Simulation summary

r2SCAN+U shifted to the HSE06 gap predicts that CdFe₂AsO₄ [C2/c] has an ideal solar cell efficiency η (thickness L = 0.5 μm, direct absorption) of 24.3 %.